DFT results

| Formula | Space group | System | Functional | Coefficient of the T-linear term in the electronic heat capacity [mJ/(mol K²)] |
|---|---|---|---|---|
| La-Lu-Ni compound La2LuNi2 | No. 65 | - | PBEsol+DMFT | 9.370 |
| IrCo | I41/amd | (001) surface, 9.3 Å film | PBEsol+DMFT | 13.218 |
| vanadium selenide VSe | No. 187 | - | PBEsol+DMFT | 7.902 |
| ruthenium silicide RuSi | No. 129 | - | PBEsol+DMFT | 2.580 |